{"compound": "tetragonal SnGe", "space_group": "I-4m2", "method": "PET-OMAD-S (machine-learned potential)", "unit cell volume [Å³]": 90.15, "number of formula units Z": 2}
{"compound": "Ag4Sn", "space_group": "I4/m", "method": "SOGGA", "cell volume V [Å³]": 175.1, "number of formula units Z": 2, "volume per atom [Å³]": 17.51}